Ti4MoTe4 (I4/m) by r²SCAN -> total DOS at the Fermi energy calculated with SOC 0.23 per eV per atom
Fe13Ge3 (Pm-3m) by r²SCAN -> mean Fe on-site force constant 158 N/m, mean Ge on-site force constant 132 N/m
AlGeTe<sub>3</sub> (P-31m, trigonal), at a temperature of 300 K by r2SCAN+rVV10 -> κ-weighted median phonon group velocity for transport along the least conductive direction 1.3 km/s, median τ<sub>ph</sub> (heat carriers, lowest-κ direction) 57 ps
NaTlOsCl<sub>6</sub> (C2, monoclinic) by r2SCAN+rVV10 shifted to the HSE06 gap -> index of refraction along b at a wavelength of 589 nm 2.07, index of refraction at 5° to the a-axis for a wavelength of 589 nm 2.15, principal refractive index at 589 nm (axis nearly normal to the ab plane) 2.29
Tl<sub>2</sub>MnV<sub>2</sub>Se<sub>6</sub> (C2/m, monoclinic) by r2SCAN+rVV10 -> total magnetic moment per atom 0.6 μB/atom
Hf<sub>2</sub>Cr<sub>3</sub>Mn (R-3m, rhombohedral) by HISS -> computed electronic band gap 0.0 eV
CaSiCl<sub>6</sub> (R-3, rhombohedral) by EV93 (remark: doubtful) -> orientationally averaged effective hole mass (harmonic average) 6.623 m_e
Rh3Pt (I4/mmm), neutral Rh vacancy (site 1 of 2), 32-atom cell, Pt-rich by r2SCAN+D3(BJ) -> formation energy E<sub>f</sub> 1.9 eV
Y2MgSe4 (Fd-3m), at 600 K by r2SCAN+rVV10 -> ω at 50% κ<sub>ph</sub> accumulation 31 cm⁻¹, ω at 90% κ<sub>ph</sub> accumulation 98 cm⁻¹
Mn<sub>2</sub>CuSi (P4/mmm, tetragonal) by PET-OMat-S (machine-learned potential) -> min. optical phonon freq. at Γ (imag. as negative) 167.5 cm⁻¹
CuC<sub>5</sub>H<sub>6</sub>O<sub>4</sub>·H<sub>2</sub>O (P2<sub>1</sub>/c, monoclinic) by r2SCAN+U+rVV10 (remark: the magnetic order is undecided) -> maximum local magnetic moment 0.70 Bohr magnetons, E(lowest non-FM order) − E(FM) 0.0 meV per magnetic atom
2H-CuScO<sub>2</sub> by r²SCAN -> ω<sub>LO</sub>,max 747 cm⁻¹
SiSe2 (P3221) by N12-SX -> computed electronic band gap 2.6 eV; vs expt.: SiSe2 (phase not stated): band gap = 2.4 eV
C2/m MgV2O6(001) on P-4m2 Ga2AsP(100) [zincblende (110)] by r2SCAN+rVV10 with HSE06 band edges -> ΔE<sub>v</sub> (MgV<sub>2</sub>O<sub>6</sub> relative to Ga<sub>2</sub>AsP) -2.69 eV, ΔE<sub>c</sub> (MgV<sub>2</sub>O<sub>6</sub> relative to Ga<sub>2</sub>AsP) -0.465 eV
ZrRuTe (F-43m, cubic) by r²SCAN -> dimensionless Fröhlich coupling strength for electrons 0.355, polaron binding energy for electrons 12 meV, polaron-renormalized electron effective mass 0.51 m_e, Fröhlich electron-phonon coupling parameter for holes 0.439, hole polaron binding energy 15 meV, hole polaron effective mass 0.79 m_e
Zr<sub>2</sub>NiSi (P2<sub>1</sub>/m, monoclinic) by r²SCAN -> Δ<sub>SC</sub> 0.28 meV, relative spread of the superconducting gap 39 %, London penetration depth λ<sub>L</sub> 74 nm, ξ 150 nm, renormalized Sommerfeld coefficient γ<sub>0</sub>(1 + λ<sub>ep</sub>) 11 mJ/(K² mol of formula units), spin-summed Fermi-level DOS 0.75 per eV per atom
Ag<sub>5</sub>BiSe<sub>4</sub> (C2/m, monoclinic) by r2SCAN shifted to the HSE06 gap + SOC -> computed offset of the absorption onset above the band gap 0.67 eV, lowest photon energy with direct absorption coefficient α<sub>dir</sub> ≥ 10 μm⁻¹ 1.29 eV, α<sub>dir</sub>(589 nm) 43 per μm, limiting efficiency of a 0.5-micrometre-thick solar cell based on the direct absorption spectrum 4.5 %
Ca<sub>8</sub>CuIn<sub>2</sub> (C2/m, monoclinic) by r²SCAN (remark: metallic, and in good metals electrons carry most of the heat) -> Pugh ratio (K/G) 1.73, longitudinal wave speed c<sub>L</sub> 4.03 km/s, speed of sound (transverse waves) 2.31 km/s, Debye velocity 2.56 km/s, T<sub>Debye</sub> 239 K, κ<sub>L</sub>,min 0.47 W/(m K)
SiAs<sub>2</sub>, neutral arsenic vacancy defect (Vac<sub>As</sub>) (site 3 of 4) in a sheet, 48-atom simulation cell by HISS -> electron affinity (EA) 5.0 eV
Mg<sub>2</sub>Co<sub>2</sub>Ge (P4/mbm, tetragonal) by r²SCAN -> density 5.27 g/cm3
P-43m Cu<sub>3</sub>TaS<sub>4</sub>(100)/Fd-3m Ge(100), coincidence cell 2 by r2SCAN+rVV10 -> shortest interatomic distance across the interface 2.41 Å
Ca<sub>2</sub>FeTaO<sub>6</sub> (P2<sub>1</sub>/c, monoclinic), at a temperature of 600 K by r2SCAN+U -> ω at 50% κ<sub>ph</sub> accumulation 76 cm⁻¹, ω at 90% κ<sub>ph</sub> accumulation 275 cm⁻¹
Sr4Bi2O (I4/mmm), electrons by r2SCAN + SOC (remark: The undoped crystal's own electrons and holes change the coefficient by 10 μV/K or more up to 10¹⁸ per cm³ at 900 K, and the second set's often at heavier doping and lower temperature too. Those values hang on the gap, and on giving electrons and holes the same relaxation time. r2SCAN usually makes a gap too narrow. HSE06 gives these bands a gap of 0.86 eV) -> Seebeck coefficient at 300 K and a carrier concentration of 1e+18 cm⁻³ -332 uV/K, Seebeck coefficient at 300 K and a carrier concentration of 1e+19 cm⁻³ -152 uV/K, Seebeck coefficient at 300 K and a carrier concentration of 1e+20 cm⁻³ -51 uV/K
TiIrPtNi (Pmmm, orthorhombic) by r²SCAN (remark: doubtful: the cells may be in different spin or electronic states, so their differences needn't come from the stated change) -> density of states within about 0.2 eV of the Fermi energy 0.759 states/eV per atom, average electron speed at the Fermi level 2.837 10⁵ m/s